DFT results

Ca3CdS4 [P4/mmm, #123] / r²SCAN / cell volume V (Z = 1): 179.3 Å³
Nb2PtNi [Cmmm, #65] / r²SCAN+rVV10 / conventional cell volume (Z = 2): 120.2 Å³ / volume per atom: 15.02 Å³
strontium orthogermanate [P21/c, #14] / r²SCAN / cell volume (28 atoms): 418.0 Å³
rhombohedral dichromium triselenide / r²SCAN / unit cell volume (hexagonal axes, 30 atoms): 614.4 Å³
CaPtGe2 [R-3m, #166] / PBEsol / unit cell volume (hexagonal axes): 234.8 Å³ / number of atoms in the cell: 12
CrGe4 [Im-3m] / MACE-MPA-0 (machine-learned potential) / unit cell volume (10 atoms): 166.9 Å³ / volume per atom: 16.69 Å³
Sc6Ir2O [P21/c, #14] / r²SCAN / cell volume V (Z = 2): 334.4 Å³
IrMoO5 [Amm2, #38] / r²SCAN / unit cell volume: 182.7 Å³ / number of formula units Z: 2
kesterite copper zinc tin sulfide / HSE06 / unit cell volume: 322.6 Å³ / number of atoms in the cell: 16
Cs3MnCl5 [P63/mcm, #193] / r²SCAN+rVV10 / volume of the conventional unit cell (18 atoms): 565.0 Å³ / volume per atom: 31.39 Å³
ZrWGe2 [P-6m2, #187] / PBEsol / cell volume V (Z = 1): 72.53 Å³ / volume per atom: 18.13 Å³
TaMoAs2 [P21/m, #11] / PBE / volume of the conventional unit cell: 137.9 Å³ / number of atoms in the cell: 8
SiGe4C [Cm] / PBEsol / conventional cell volume (24 atoms): 449.4 Å³
Nb5Co4Ge [C2/m, #12] / r²SCAN / unit cell volume (Z = 4): 578.8 Å³
HfAlC [P-3, #147] / r²SCAN / conventional cell volume (Z = 21): 897.1 Å³ / volume per atom: 14.24 Å³
ordered Sn0.5Si0.5O2 [Cmmm, #65] / rigid-ion Morse (force field) / unit-cell volume: 121.0 Å³ / number of atoms in the cell: 12 / volume per atom: 10.08 Å³
WMoN2 [P-3m1] / PBE / unit cell volume (4 atoms): 40.54 Å³
BaSrHf2O6 [Pm, #6] / r²SCAN / unit cell volume: 206.5 Å³ / number of formula units Z: 1
vanadium diantimonide [I4/mcm, #140] / PBEsol / cell volume V (12 atoms): 233.9 Å³ / volume per atom: 19.49 Å³
TlSnS2 [Fd-3m] / r²SCAN / unit cell volume (64 atoms): 1590 Å³
titanium(II) sulfide [P-6m2, #187] / revTPSS / volume of the conventional unit cell: 29.36 Å³ / number of formula units Z: 1
CdZnSe2 [P-4m2, #115] / Stillinger-Weber (force field) / unit cell volume: 100.4 Å³ / number of formula units Z: 1
V4MnIr5 [P4/mmm, #123] / PBEsol / volume of the conventional unit cell (Z = 1): 132.6 Å³ / volume per atom: 13.26 Å³
Pb2ZrSnO6 [P4/mmm, #123] / PBE / volume of the unit cell: 145.9 Å³ / number of formula units Z: 1 / volume per atom: 14.59 Å³
In5GaN6 [P31m, #157] / PET-OMat-S (machine-learned potential) / conventional cell volume: 183.4 Å³ / number of formula units Z: 1
La2Zn3Ge [Pmm2, #25] / r²SCAN+SOC / cell volume: 140.7 Å³ / number of formula units Z: 1
B2 VRu / r²SCAN / cell volume: 26.63 Å³ / number of formula units Z: 1
YCoC2 [Amm2, #38] / r²SCAN / unit cell volume: 95.44 Å³ / number of formula units Z: 2
La2Pt3Ge4Si [P-4m2, #115] / r²SCAN / volume of the unit cell: 195.1 Å³ / number of atoms in the cell: 10 / volume per atom: 19.51 Å³
C6H2B2Cl2O4 [P-1, #2] / rVV10 / conventional cell volume (Z = 1): 202.3 Å³ / volume per atom: 12.65 Å³
Er2Ni2Cd [P4/mbm, #127] / r²SCAN / volume of the conventional unit cell (10 atoms): 189.9 Å³
RhNiSb [P4/nmm] / HSE06 / unit cell volume (6 atoms): 89.98 Å³